Computed values

We ran PBE on RuNi2Si6 [Immm] and found that its unit cell volume is 250.8 Å³, its number of atoms in the cell is 18 and its volume per atom is 13.94 Å³. When Zr3N [P6322] is calculated with r2SCAN, the unit cell volume is 146.5 Å³ and the number of atoms in the cell is 8. When Hf2TaVC4 [No. 139] is calculated with PET-OMat-S (machine-learned potential), the unit cell volume is 182.4 Å³ and the number of formula units Z is 2. When 2H-SiC [P63mc] is calculated with r2SCAN, the unit cell volume (Z = 2) is 41.29 Å³. When GaAlAsSb [No. 160] is calculated with PBE, the unit cell volume (hexagonal axes) is 320.6 Å³, the number of formula units Z is 3 and the volume per atom is 26.72 Å³. We ran HSE06 on ScCu2Zn [No. 123] and found that its unit cell volume (4 atoms) is 60.90 Å³. We ran HSE06 on Co3AuIn5Sn3 [Cm] and found that its unit cell volume is 485.5 Å³ and its number of atoms in the cell is 24. We ran PBEsol on SrHfSi2O7 [No. 63] and found that its unit cell volume is 567.3 Å³, its number of atoms in the cell is 44 and its volume per atom is 12.89 Å³.